TiGeTe (P4/nmm) / r2SCAN+rVV10 / interband ε2 (0.5 eV): 37 / interband ε2 (0.75 eV): 16 / interband ε2 (1 eV): 15 / interband ε2 (1.25 eV): 13 / interband ε2 (1.5 eV): 14 / interband ε2 (2 eV): 17